1. Nb2Te3 [C2/m], (100) surface, ending in Te over 2 Te: r2SCAN+rVV10 surface energy σ 0.24 J/m²
2. copper tin sulfide Cu$_{7}$SnS$_{8}$ [F-43m], (110) surface: r2SCAN surface energy σ 0.43 J/m²
3. MnP-type PdGe [Pnma], (011) surface, outermost layer Ge, subsurface Pd: r2SCAN surface energy σ 1.00 J/m²
4. barium tin oxide Ba$_{3}$SnO$_{4}$ [P2$_{1}$/c], (110) surface: r2SCAN surface energy σ 0.51 J/m²
5. bismuth copper oxide Bi$_{2}$CuO$_{4}$ [I4/mmm], (100) surface, thickness t = 7.8 Å: PBEsol surface energy σ 0.67 J/m²
6. SrGeN2 [P21/c], (001) surface, 7.9 Å film: SCAN+rVV10 (remark: doubtful: it includes the strain energy of another functional's geometry) surface energy σ 1.41 J/m²
7. barium silver antimonide BaAg$_{3}$Sb$_{2}$ [C2/m], (100) surface, thickness t = 7.9 Å: HSE06 (remark: doubtful: it includes the strain energy of another functional's geometry) surface energy σ 0.65 J/m²
8. Y2O2(CO3) [Cmcm], (100) surface: r2SCAN surface energy σ 0.77 J/m²
9. Ca-Ni-Ga compound CaNi$_{4}$Ga$_{2}$ [P4$_{2}$/mnm], (310) surface, spin-restricted: r2SCAN surface energy σ 1.44 J/m²
10. cobalt germanide Co$_{2}$Ge [Pnma], (100) surface, thickness t = 4.9 Å: r2SCAN surface energy σ 1.12 J/m²
11. Ba$_{2}$GeO$_{2}$Te$_{2}$ [P2$_{1}$/m], (110) surface, thickness t = 9.3 Å: LDA (remark: doubtful: it includes the strain energy of another functional's geometry) surface energy σ 0.52 J/m²
12. MgNaBrCl$_{2}$ [Pnma], (120) surface: r2SCAN surface energy σ 0.28 J/m²
13. Au-Pd-In compound Au$_{2}$PdIn [P4/mmm], (100) surface, outermost layer half a layer of AuIn, subsurface AuPd: r2SCAN surface energy σ 1.10 J/m²
14. β-Mo$_{2}$ZrO$_{8}$, (110) surface, outermost layer O, subsurface half a layer of Mo, O, O, 2 O and MoO: r2SCAN surface energy σ 0.59 J/m²
15. silver tin selenide AgSn$_{4}$Se$_{5}$ [I4/m], (110) surface, thickness t = 19.6 Å: HSE06 (remark: doubtful: it includes the strain energy of another functional's geometry) surface energy σ 0.22 J/m²
16. body-centered cubic Tl, (100) surface, outermost layer Tl, subsurface Tl: r2SCAN surface energy σ 0.36 J/m²; vs experiment: Tl (phase not stated): mean surface energy 0.562 J/m² (545 K, in vacuum or argon)
17. A15 IrTi$_{3}$ [Pm-3n], (210) surface: r2SCAN surface energy σ 2.16 J/m²
18. ZrNb3 [Immm], (010) surface: r2SCAN surface energy σ 1.93 J/m²
19. strontium iron oxide Sr$_{3}$Fe$_{2}$O$_{8}$ [C2/m], (110) surface, outermost layer half a layer of Sr, subsurface Sr and O: r2SCAN surface energy σ 0.62 J/m²
20. In$_{6}$Cu$_{3}$TlSiTe$_{13}$ [P1], (011) surface: r2SCAN+rVV10 surface energy σ 0.42 J/m²
21. Sr3Al2Ge4 [C2/m], (100) surface, ending in half a plane of Sr over SrGe: r2SCAN surface energy σ 0.71 J/m²
22. La3TlO [Pm-3m], (100) surface: r2SCAN+rVV10 surface energy σ 1.05 J/m²
23. half-Heusler CdLiSb, (111) surface: r2SCAN (remark: may be polar) surface energy σ 0.44 J/m²
24. GeSb$_{2}$PTeI$_{3}$ [R3m], (0001) surface: r2SCAN+rVV10 surface energy σ 0.14 J/m²